| crystal | space group | case | experiment | method | heat of formation [eV/atom] |
|---|---|---|---|---|---|
| magnesium cadmium zinc oxide MgCdZn4O6 | No. 8 | - | - | DFT-HSE06 | -1.66 |
| CoCl2·H2O | No. 33 | - | CoCl2(H2O)1 (phase not stated): formation enthalpy = -147 kcal/mol, or -1.06 eV/atom (298.15 K) | r²SCAN+U+rVV10 | -1.09 |
| rubidium copper zirconium sulfide RbCuZrS3 | No. 63 | - | - | vdW-DF3-opt2 | -1.38 |
| ordered V2W2.5Mo0.5 | No. 123 | - | - | DFT-r2SCAN | -0.08 |
| thallium calcium plutonium bromide TlCa2PuBr8 | No. 10 | - | - | r²SCAN+rVV10 | -1.90 |
| CdGe0.75Si0.25As2 | I-42d | random alloy | - | r²SCAN+rVV10 | -0.15 |
| hafnium zirconium platinum antimonide Hf3Zr3PtSb2 | No. 189 | - | - | DFT-PBEsol | -0.76 |
| Li2BaAsH | No. 63 | - | - | DFT-r2SCAN | -0.91 |
| Gd3AlCrS7 | P1 | - | - | DFT-r2SCAN | -1.90 |
| CoNiCu | I4mm | - | - | MACE-MPA-0 (machine-learned potential) | 0.06 |
| manganese cobalt phosphide Mn5CoP5 | No. 36 | - | - | r²SCAN+rVV10 | -0.49 |
| V-Ru-Zn-In compound V4Ru6ZnIn | No. 139 | - | - | DFT-PBEsol | -0.25 |